Crystal & Space group & Functional & Result \\
\hline
Sc$_{2}$Pt$_{2}$Hg & No. 59 & r2SCAN+rVV10 & conventional cell volume (Z = 4) 386.4 Å³ \\
ScAlN$_{2}$ & No. 166 & DFT (PBE) & conventional cell volume (hexagonal axes) 120.0 Å³; number of formula units Z 3 \\
NbRuP & F-43m & r2SCAN meta-GGA & unit cell volume 197.1 Å³; number of formula units Z 4; volume per atom 16.43 Å³ \\
NaBrF$_{2}$ & No. 194 & PET-MAD-S 1.6 (machine-learned potential) & cell volume (Z = 2) 145.1 Å³; volume per atom 18.14 Å³ \\
TaO$_{2}$(NO$_{3}$) & No. 2 & r2SCAN+rVV10 & volume of the unit cell 175.3 Å³; number of atoms in the cell 14 \\
MgZnSnSiN4 & I-4 & PET-MAD-S 1.6 (machine-learned potential) & unit cell volume 191.6 Å³; number of formula units Z 2 \\
In$_{4}$PAs$_{2}$Sb & No. 38 & PBE+D3(BJ) & unit cell volume 469.7 Å³; number of atoms in the cell 16 \\
rock salt ScN & - & DFT (PBEsol) & volume of the conventional unit cell 89.47 Å³; number of formula units Z 4; volume per atom 11.18 Å³ \\